PET-OMat-S (machine-learned potential) gives a neutral In vacancy (next to 3 S and 3 Te) in In2GeSTe2 [P3m1] (24-atom cell, from the pure elements) a formation energy of 0.38 eV.